DFT-PBEsol run on NTiW in P31m, trigonal finished: mean atomic volume = 11.8 A^3/atom
DFT-r2SCAN run on Mn4Ta3Ti in P4/mmm, tetragonal finished: reflectivity at 450 nm = 60 %, reflectivity at 550 nm = 58 %, reflectivity at 633 nm = 57 %, reflectivity at 650 nm = 56 %
DFT-r2SCAN run on C2CaMn2 in Fddd, orthorhombic finished: d ln M/d ln V = 2.02, bulk modulus B = 123 GPa
DFT-HSE06 run on AcGaSe3 in C2/m, monoclinic finished: computed VBM–CBM gap = 2.24 eV
DFT-r2SCAN run on In3Na4S8Sc in R-3m, rhombohedral finished: n-type DOS effective mass = 0.88 mₑ, effective density of states in the conduction band at 300 K = 2.1e+19 cm^-3, E_CB2 − E_CB1 = 0.00 eV, mh* = 1.0 mₑ, valence-band density-of-states effective mass = 6.5 mₑ, effective density of states in the valence band at 300 K = 4.2e+20 cm^-3
r2SCAN+U run on MgNi2O4 in I41/amd finished: E above hull = 37 meV per atom, crystal density = 4.90 g/cm3
r2SCAN with HSE06 band edges run on Zr3TiO8 in I-42m, Ti on Zr's site, site 4d at 0 0.5 0.25, in the growth that favours it most (remark: further charges may be stable) finished: defect formation energy E^f for a mid-gap Fermi level = 0.32 eV
r2SCAN+rVV10 shifted to the HSE06 gap run on HPaSe2 in R3m, rhombohedral finished: ordinary-ray index of refraction at a wavelength of 589 nm = 3.62, refractive index nc at 589 nm = 3.14